Compound; Symmetry; System; Method; Volume [Å³/atom]
GeSi₁₃; Cm; under 0.5 GPa pressure; PET-OMat-S (machine-learned potential); 20.5
Sn₂GeSi; R3m; -; PET-OMAD-S (machine-learned potential); 27.7